DFT results

pyrite-type MgSe2 was studied in derived from diffusion Monte Carlo on cohesion (with LDA's fixed nodes) and from the RPA on formation and cohesion (on r2SCAN's orbitals), where its shortfall of the RPA's cohesive energy equals 0.14 eV per atom.